{"formula": "C4H12ClP", "sg": "P63mc, hexagonal", "xc": "r²SCAN+rVV10", "effective hole mass parallel to the ab plane [m_0]": 44, "hole mass parallel to the c-axis [m_0]": 8.2}